First-principles data

At the r2SCAN shifted to the HSE06 gap level, AlMg2NaS4 in I-42m, No. 121 shows a zero-frequency electronic refractive index of 1.97, a high-frequency dielectric constant of 3.88, a real part of the complex refractive index at 589 nm of 2.03, a double refraction at long wavelengths of 0.002, a birefringence at 589 nm of 0.006 and a νd of 24.
At the r2SCAN+U shifted to the HSE06 gap level, CrMnLiF6 in P-31c, No. 163 shows a zero-frequency electronic refractive index of 1.52, a high-frequency dielectric constant of 2.30, a real part of the complex refractive index at 589 nm of 1.53, a double refraction at long wavelengths of 0.040, a birefringence at 589 nm of 0.042 and a νd of 63.
At the r2SCAN+rVV10 shifted to the HSE06 gap level, KPSe2S in Immm, No. 71 shows a zero-frequency electronic refractive index of 2.27, a high-frequency dielectric constant of 5.13, a real part of the complex refractive index at 589 nm of 2.47, a double refraction at long wavelengths of 0.378, a birefringence at 589 nm of 0.549 and a photon energy at which the direct absorption coefficient reaches 1 μm⁻¹ of 2.21 eV.
At the r2SCAN+rVV10 shifted to the HSE06 gap level, AlFeCs2Se4 in C2, No. 5 shows a zero-frequency electronic refractive index of 2.12, a high-frequency dielectric constant of 4.49, a real part of the complex refractive index at 589 nm of 2.29, a double refraction at long wavelengths of 0.173, a birefringence at 589 nm of 0.272 and a photon energy at which the direct absorption coefficient reaches 1 μm⁻¹ of 2.54 eV.
At the r2SCAN shifted to the HSE06 gap level, CoDyH6 in R-3m, No. 166 shows a zero-frequency electronic refractive index of 2.49, a high-frequency dielectric constant of 6.20, a real part of the complex refractive index at 589 nm of 2.62, a double refraction at long wavelengths of 0.083, a birefringence at 589 nm of 0.102 and a photon energy at which the direct absorption coefficient reaches 1 μm⁻¹ of 3.49 eV.
According to r2SCAN shifted to the HSE06 gap, SrYCuSe3 in Pnma has a zero-frequency electronic refractive index of 2.54, a high-frequency dielectric constant of 6.46, a real part of the complex refractive index at 589 nm of 2.75, a double refraction at long wavelengths of 0.071, a birefringence at 589 nm of 0.084 and a photon energy at which the direct absorption coefficient reaches 1 μm⁻¹ of 2.59 eV.
According to r2SCAN+rVV10 shifted to the HSE06 gap, IrTe8I5 in P-1, No. 2 has a zero-frequency electronic refractive index of 3.68, a high-frequency dielectric constant of 13.6, a real part of the complex refractive index at 589 nm of 4.88, a double refraction at long wavelengths of 0.643, a birefringence at 589 nm of 0.710 and a photon energy at which the direct absorption coefficient reaches 1 μm⁻¹ of 1.42 eV.
At the r2SCAN shifted to the HSE06 gap level, PdBaF5 in P-1, No. 2 shows a zero-frequency electronic refractive index of 1.87, a high-frequency dielectric constant of 3.51, a real part of the complex refractive index at 589 nm of 2.19, a double refraction at long wavelengths of 0.400, a birefringence at 589 nm of 1.081 and a photon energy at which the direct absorption coefficient reaches 1 μm⁻¹ of 2.44 eV.
At the r2SCAN shifted to the HSE06 gap level, ThSrN2 in R-3m, No. 166 shows a zero-frequency electronic refractive index of 2.51, a high-frequency dielectric constant of 6.31, a real part of the complex refractive index at 589 nm of 2.88, a double refraction at long wavelengths of 0.145, a birefringence at 589 nm of 0.333 and a photon energy at which the direct absorption coefficient reaches 1 μm⁻¹ of 2.01 eV.
According to r2SCAN+rVV10 shifted to the HSE06 gap, C23H38N2O in C2, No. 5 has a zero-frequency electronic refractive index of 1.61, a high-frequency dielectric constant of 2.60, a real part of the complex refractive index at 589 nm of 1.63, a double refraction at long wavelengths of 0.042, a birefringence at 589 nm of 0.045 and a νd of 63.
At the r2SCAN+rVV10 shifted to the HSE06 gap level, CuSiF6·4H2O in P21/c, No. 14 shows a zero-frequency electronic refractive index of 1.42, a high-frequency dielectric constant of 2.02, a real part of the complex refractive index at 589 nm of 1.43, a double refraction at long wavelengths of 0.054, a birefringence at 589 nm of 0.056 and a νd of 110.
At the r2SCAN shifted to the HSE06 gap level, 4M-YSeF shows a zero-frequency electronic refractive index of 2.21, a high-frequency dielectric constant of 4.86, a real part of the complex refractive index at 589 nm of 2.32, a double refraction at long wavelengths of 0.166, a birefringence at 589 nm of 0.193 and a νd of 14.
According to r2SCAN shifted to the HSE06 gap + SOC, ScBiS3 in P21/m, No. 11 has a zero-frequency electronic refractive index of 2.92, a high-frequency dielectric constant of 8.54, a real part of the complex refractive index at 589 nm of 3.34, a double refraction at long wavelengths of 0.297, a birefringence at 589 nm of 0.480 and a photon energy at which the direct absorption coefficient reaches 1 μm⁻¹ of 1.83 eV.
According to r2SCAN+U shifted to the HSE06 gap, MoZnF5 in C2/c, No. 15 has a zero-frequency electronic refractive index of 1.58, a high-frequency dielectric constant of 2.49, a real part of the complex refractive index at 589 nm of 1.59, a double refraction at long wavelengths of 0.027, a birefringence at 589 nm of 0.028 and a νd of 52.
According to r2SCAN+rVV10 shifted to the HSE06 gap, TlCl in Cmcm, No. 63 has a zero-frequency electronic refractive index of 2.22, a high-frequency dielectric constant of 4.91, a real part of the complex refractive index at 589 nm of 2.33, a double refraction at long wavelengths of 0.113, a birefringence at 589 nm of 0.144 and a νd of 14. As measured, TlCl (CsCl type, Pm-3m) has an electronic permittivity of 5.1 (infrared reflectivity oscillator fit). As measured, TlCl (Pm-3m) has a refractive index of 2.25 (printed as n_e).
At the r2SCAN+rVV10 shifted to the HSE06 gap level, UAc2Cs2S6 in C2/m, No. 12 shows a zero-frequency electronic refractive index of 1.97, a high-frequency dielectric constant of 3.89, a real part of the complex refractive index at 589 nm of 2.03, a double refraction at long wavelengths of 0.112, a birefringence at 589 nm of 0.133 and a νd of 22.
At the r2SCAN shifted to the HSE06 gap level, Cr2BiCsO8 in P-3, No. 147 shows a zero-frequency electronic refractive index of 2.06, a high-frequency dielectric constant of 4.26, a real part of the complex refractive index at 589 nm of 2.18, a double refraction at long wavelengths of 0.002, a birefringence at 589 nm of 0.031 and a νd of 11.
According to r2SCAN shifted to the HSE06 gap, CsTlH2F4 in I422, No. 97 has a zero-frequency electronic refractive index of 1.58, a high-frequency dielectric constant of 2.51, a real part of the complex refractive index at 589 nm of 1.60, a double refraction at long wavelengths of 0.002, a birefringence at 589 nm of 0.001 and a νd of 46.
According to r2SCAN+rVV10 shifted to the HSE06 gap, NaK2AsCl6 in R-3, No. 148 has a zero-frequency electronic refractive index of 1.87, a high-frequency dielectric constant of 3.50, a real part of the complex refractive index at 589 nm of 1.94, a double refraction at long wavelengths of 0.006, a birefringence at 589 nm of 0.003 and a νd of 18.
At the r2SCAN shifted to the HSE06 gap level, CdCu2O4 in I41/a, No. 88 shows a zero-frequency electronic refractive index of 2.79, a high-frequency dielectric constant of 7.77, a real part of the complex refractive index at 589 nm of 3.48, a double refraction at long wavelengths of 0.594, a birefringence at 589 nm of 0.909 and a photon energy at which the direct absorption coefficient reaches 1 μm⁻¹ of 2.08 eV.
According to r2SCAN shifted to the HSE06 gap, CuRbO in I4/mmm, No. 139 has a zero-frequency electronic refractive index of 1.86, a high-frequency dielectric constant of 3.46, a real part of the complex refractive index at 589 nm of 1.94, a double refraction at long wavelengths of 0.115, a birefringence at 589 nm of 0.154 and a νd of 13.
At the r2SCAN+U+rVV10 shifted to the HSE06 gap level, Rb2FeSnBr6 in Immm shows a zero-frequency electronic refractive index of 2.05, a high-frequency dielectric constant of 4.22, a real part of the complex refractive index at 589 nm of 2.21, a photon energy at which the direct absorption coefficient reaches 1 μm⁻¹ of 2.73 eV, a calculated absorption edge offset above Eg of 0.14 eV and a photon energy at which the direct absorption coefficient reaches 10 μm⁻¹ of 2.94 eV.
According to r2SCAN+rVV10 shifted to the HSE06 gap, SrSiS3 in P21/c, No. 14 has a zero-frequency electronic refractive index of 2.04, a high-frequency dielectric constant of 4.18, a real part of the complex refractive index at 589 nm of 2.11, a double refraction at long wavelengths of 0.089, a birefringence at 589 nm of 0.102 and a νd of 23.
According to r2SCAN shifted to the HSE06 gap, RbPO2F2 in Pnma, No. 62 has a zero-frequency electronic refractive index of 1.45, a high-frequency dielectric constant of 2.11, a real part of the complex refractive index at 589 nm of 1.46, a double refraction at long wavelengths of 0.049, a birefringence at 589 nm of 0.051 and a νd of 93.